magnesium bismuth nitride (Mg₆Bi₂N) (space group Fm3̄m, no. 225) / HSEsol+SOC / computed energy band gap: 0.00 eV
mercury cadmium sulfide (Hg₂CdS₃) (space group Cmc2₁, no. 36) / HSE06 / computed energy band gap: 1.03 eV
magnesium ruthenium zinc silicide (MgRu₃₀Zn₄Si) (space group C2/m, no. 12) / r²SCAN / computed energy band gap: 0.00 eV
Cu2ZnGeSe2STe (space group P1) / HSE06 / computed energy band gap: 0.78 eV
copper silicide (Cu₅Si) (space group Cm, no. 8) / r²SCAN / computed energy band gap: 0.00 eV
tantalum vanadium boride (TaVB₄) (space group P6/mmm, no. 191), m/n superlattice, m = 2, n = 2 / vdW-DF-cx / computed energy band gap: 0.00 eV
NaCl-type BaPo / HSE06 / computed energy band gap: 2.06 eV
C₁₅H₉NO₃ (space group P2₁, no. 4) / HSE06 / computed energy band gap: 2.68 eV
C₇H₂N₄O₄ (space group P2₁/c, no. 14) / HSE06 / computed energy band gap: 2.19 eV
MnTe₂S₆ (space group C2/m, no. 12) / r²SCAN+rVV10 / computed energy band gap: 0.14 eV
indium fluoride (InF₃) (space group Pm3̄m, no. 221) / r²SCAN / computed energy band gap: 4.92 eV; vs experimental value: InF3 (R-3c): band gap 8.2 eV
manganese nitride (Mn₂N) (space group Pnnm, no. 58) / HSE06 / computed energy band gap: 0.00 eV
vanadium indium carbide (V₃InC₂) (space group P6₃/mmc, no. 194) / HSE06 / computed energy band gap: 0.00 eV
RuRhCo2Al4 (space group I4/mmm) / r²SCAN / computed energy band gap: 0.00 eV
hafnium tin nitride (HfSn₅N₈) (space group R3̄m, no. 166) / HSE06 / computed energy band gap: 1.82 eV
rubidium potassium magnesium fluoride (Rb₄KMg₃F₁₂) (space group Im3̄m, no. 229) / HSE06 / computed energy band gap: 0.00 eV